* CaCoRuAs$_2$ [I$\bar{4}$m2]: DFT-r2SCAN energy above hull 52 meV/atom, cohesive energy 4.40 eV/atom, states at Fermi level 0.41 per eV per atom, unenhanced Sommerfeld coefficient 4.80 mJ/(mol K²), density 6.57 g/cm³
* SrMg6Ag4 [P-6m2]: DFT-r2SCAN energy above hull 33 meV/atom, cohesive energy 2.31 eV/atom, states at Fermi level 0.50 per eV per atom, unenhanced Sommerfeld coefficient 12.9 mJ/(mol K²), density 4.54 g/cm³
* CuMnPtO$_6$ [C2/c]: r2SCAN+U energy above hull 126 meV/atom, states at Fermi level 0.25 per eV per atom, unenhanced Sommerfeld coefficient 5.40 mJ/(mol K²), density 7.40 g/cm³, formation energy with spin-orbit coupling -0.922 eV/atom
* Ni2Fe3Sn(PO4)6 [R3]: DFT-r2SCAN energy above hull 44 meV/atom, cohesive energy 5.21 eV/atom, states at Fermi level 0.16 per eV per atom, unenhanced Sommerfeld coefficient 14.0 mJ/(mol K²), density 3.74 g/cm³, formation energy with spin-orbit coupling -2.013 eV/atom
* Rh$_2$AuIn$_2$ [P4/mbm]: DFT-r2SCAN energy above hull 95 meV/atom, cohesive energy 4.14 eV/atom, states at Fermi level 0.39 per eV per atom, unenhanced Sommerfeld coefficient 4.55 mJ/(mol K²), density 11.97 g/cm³, formation energy with spin-orbit coupling -0.314 eV/atom
* La$_3$GaSe$_2$ [Immm]: r2SCAN+rVV10 energy above hull 33 meV/atom, cohesive energy 5.26 eV/atom, states at Fermi level 0.31 per eV per atom, unenhanced Sommerfeld coefficient 4.32 mJ/(mol K²), density 6.11 g/cm³
* Y2CoIr3P4 [P-4m2]: DFT-r2SCAN energy above hull 75 meV/atom, cohesive energy 5.84 eV/atom, states at Fermi level 0.41 per eV per atom, unenhanced Sommerfeld coefficient 9.7 mJ/(mol K²), density 9.85 g/cm³, formation energy with spin-orbit coupling -1.043 eV/atom
* BaRh$_3$Ge$_2$ [P6/mmm]: DFT-r2SCAN energy above hull 6 meV/atom, cohesive energy 5.06 eV/atom, states at Fermi level 0.27 per eV per atom, unenhanced Sommerfeld coefficient 3.84 mJ/(mol K²), density 8.94 g/cm³
* LaPtGa [Pnma]: DFT-r2SCAN energy above hull 0.0 meV/atom, cohesive energy 5.27 eV/atom, states at Fermi level 0.50 per eV per atom, unenhanced Sommerfeld coefficient 3.57 mJ/(mol K²), density 10.35 g/cm³, formation energy with spin-orbit coupling -1.112 eV/atom
* ScNiIrAl [F$\bar{4}$3m]: DFT-r2SCAN energy above hull 53 meV/atom, cohesive energy 5.69 eV/atom, states at Fermi level 0.59 per eV per atom, unenhanced Sommerfeld coefficient 5.56 mJ/(mol K²), density 9.31 g/cm³, formation energy with spin-orbit coupling -0.834 eV/atom
* Sr$_3$Pd$_8$Au [R$\bar{3}$m]: DFT-r2SCAN energy above hull 0.0 meV/atom, cohesive energy 4.04 eV/atom, states at Fermi level 0.57 per eV per atom, unenhanced Sommerfeld coefficient 16.2 mJ/(mol K²), density 9.25 g/cm³, formation energy with spin-orbit coupling -0.574 eV/atom
* LaRuIrP$_2$ [I$\bar{4}$m2]: DFT-r2SCAN energy above hull 27 meV/atom, cohesive energy 5.95 eV/atom, states at Fermi level 0.34 per eV per atom, unenhanced Sommerfeld coefficient 4.00 mJ/(mol K²), density 9.10 g/cm³, formation energy with spin-orbit coupling -1.121 eV/atom